{"compound": "NiPd", "space_group": "Pmmn", "method": "SevenNet-l3i5 (machine-learned potential)", "unit cell volume [Å³]": 52.80, "number of atoms in the cell": 4}
{"compound": "Ru4NbTi5", "space_group": "P4/mmm", "method": "r2SCAN", "cell volume [Å³]": 150.2, "number of atoms in the cell": 10}
{"compound": "InPb2SbO6", "space_group": "P4/mmm", "method": "PBE", "unit cell volume [Å³]": 146.8, "number of atoms in the cell": 10}
{"compound": "Co5Mn2Ca", "space_group": "R3m", "method": "r2SCAN", "unit-cell volume (hexagonal axes) [Å³]": 744.5, "number of formula units Z": 6, "volume per atom [Å³]": 15.51}
{"compound": "Sn5Si8C", "space_group": "R3m", "method": "LDA", "unit cell volume (hexagonal axes, 42 atoms) [Å³]": 946.5}
{"compound": "chalcopyrite ZnSiN2", "method": "TPSS", "cell volume V [Å³]": 166.4, "number of atoms in the cell": 16, "volume per atom [Å³]": 10.40}
{"compound": "GeTe", "space_group": "P3m1", "method": "r2SCAN+rVV10", "volume of the conventional unit cell [Å³]": 61.77, "number of atoms in the cell": 2}
{"compound": "Au4CaSr3P4", "space_group": "C2/m", "method": "r2SCAN", "conventional cell volume (24 atoms) [Å³]": 541.4}